DFT results

| Compound | Space group | System | Functional | Remark | Result |
|---|---|---|---|---|---|
| Mn2GaPo | I4/mmm | - | DFT (r2SCAN) | - | magnetisation μ0M in r2SCAN 0.00 T |
| IrSrBaO4 | I4mm | - | DFT (r2SCAN) | - | magnetisation 0.11 T; spin polarisation at Fermi level -70 % |
| Hf9.2Nb7.5W6.9Zr6.3O70.2 glass | - | - | r2SCAN+rVV10 | a learned potential made the glass; the cells have voids | mean Born charge (Hf) 5.27 e; mean Born charge (Nb) 5.64 e; mean Born charge (O) -2.34 e; mean Born charge (W) 5.69 e; mean Born charge (Zr) 5.32 e |
| α-quartz germanium oxide | - | hafnium-silicon pair (HfGe–SiGe) | hybrid DFT (HSE06) | shallow levels aren't counted | highest stable charge 1 e; lowest stable charge 0 e |
| lead zirconium oxide (PbZrO3) | Cm | - | DFT (r2SCAN) | - | isochoric specific heat at 298 K 0.301 J/(g K) |
| RbCN3O6 | P21/c | - | hybrid DFT (HSE06) | - | calculated band gap 3.63 eV |
| Ga3NiLa3Ge2 | P-62m | - | DFT (r2SCAN) | - | reflectance (450 nm) 56 %; reflectance (550 nm) 54 %; reflectance (633 nm) 56 %; reflectance (650 nm) 55 % |
| ZnAu2Sr3 | Pnma | - | DFT (r2SCAN) | - | states at Fermi level with spin-orbit coupling 0.57 per eV per atom |
| CsAmMo2O8 | Pccm | - | DFT (r2SCAN) | - | calculated band gap 0.73 eV |
| γ-manganese dioxide | C2/m | - | r2SCAN+U | - | magnetic moment 0.33 μB per atom |
| cerium tetraboride (CeB4) | P4/mbm | - | DFT (r2SCAN) | - | nearest neighbours (B–B) 1.65 Å; nearest neighbours (Ce–B) 2.74 Å |
| GaPd2La2 | P4/mbm | - | DFT (r2SCAN) | - | mean Bader charge (La) 1.43 e; mean Bader charge (Pd) -1.12 e; mean Bader charge (Ga) -0.60 e |
| IrMn5 | Cmmm | - | DFT (LDA) | - | magnetic moment 0.00 μB per atom |
| MgZnSe2 | Cm | interstitial Mg, in the growth that favours it most | r2SCAN+rVV10 with HSE06 band edges | further charges may be stable | formation energy with Fermi level in mid gap 1.47 eV |
| Sn2MgSrLi | I-4m2 | - | DFT (r2SCAN) | - | mean interband ε2 from 800 to 2500 nm 6.8 |
| Al2Cu2Ni2VHf | P-4m2 | - | r2SCAN + SOC | - | orbital moments (spins along c, V) 0.005 μB; orbital moments (spins along b, V) 0.003 μB |
| FeMoGe | F-43m | - | DFT (r2SCAN) | - | rms displacement along one axis at 0 K (Mo) 0.031 Å; rms displacement along one axis at 0 K (Fe) 0.035 Å; rms displacement along one axis at 0 K (Ge) 0.035 Å |
| GaInSc2N4 | Pm | - | hybrid DFT (HSE06) | - | volume 13.9 Å³ per atom |
| Ti10C9 | C2/c | - | DFT (r2SCAN) | - | bulk modulus 235 GPa |
| Cu2KSe2 | I4/mmm | - | r2SCAN+rVV10 | - | formation energy -0.64 eV per atom |
| VTa2C2 | R-3m | - | MS1 | - | volume 11.8 Å³ per atom |
| CaCsAsS4 | P21/m | - | r2SCAN+rVV10 | - | nearest neighbours (As–S) 2.16 Å; nearest neighbours (Ca–S) 2.84 Å; nearest neighbours (Cs–S) 3.41 Å |
| C6H16Al2Cl4N2 | P-1 | - | GLLB-SC | - | electron effective mass 1.06 electron masses |
| (11-20) HgCaBr2 surface | R-3m | 14.5 Å slab | DFT (PBEsol) | - | surface ionization energy 4.80 eV |